First-principles data

We ran r2SCAN+U+rVV10 on BrCl6Cs2Ni in I4/mmm and found that its cell volume V is 584.6 Å³ and its number of formula units Z is 2. We ran DFT-PBEsol on Mg5OSn2Sr in Cm and found that its unit cell volume is 381.8 Å³ and its number of atoms in the cell is 18. We ran DFT-r2SCAN on Sr2RuPd3Ga4 in P-4m2 and found that its volume of the conventional unit cell is 196.6 Å³ and its number of formula units Z is 1. We ran DFT-r2SCAN on TiFe4Au in F-43m and found that its cell volume (Z = 4) is 322.6 Å³. We ran r2SCAN-L on Al5Sb3Se3 in Pmm2 and found that its conventional cell volume (11 atoms) is 310.5 Å³. When delta′-niobium(III) nitride in P63/mmc is calculated with SCAN, the unit cell volume (Z = 2) is 43.42 Å³. We ran DFT-r2SCAN on ZnIn2SnN4 in I-42m and found that its unit cell volume is 232.5 Å³ and its number of atoms in the cell is 16. We ran DFT-r2SCAN on GeMoSiZr in Pmmm and found that its volume of the unit cell is 66.31 Å³ and its number of atoms in the cell is 4. When NaCl-type thallium monoiodide is calculated with PET-MAD-S 1.6 (machine-learned potential), the unit cell volume (8 atoms) is 349.0 Å³. We ran DFT-r2SCAN on RhZn2Ga in P21/m and found that its cell volume (Z = 2) is 112.5 Å³. We ran DFT (LDA) on GeTi in Fm-3m and found that its cell volume V (8 atoms) is 130.6 Å³. We ran DFT (LDA) on MgSe2Zn in P3m1 and found that its cell volume is 93.66 Å³, its number of atoms in the cell is 4 and its volume per atom is 23.42 Å³. We ran r2SCAN+rVV10 on Al4CuMo2Ni in Amm2 and found that its cell volume (16 atoms) is 217.9 Å³. When Ta3GaN in Cmcm is calculated with DFT-r2SCAN, the unit cell volume (20 atoms) is 285.2 Å³. We ran DFT-PBE on CrB-type CaSi in Cmcm and found that its volume of the unit cell (8 atoms) is 189.5 Å³ and its volume per atom is 23.69 Å³. When La2SSe2 in Pnma is calculated with r2SCAN+rVV10, the volume of the unit cell (Z = 4) is 541.6 Å³.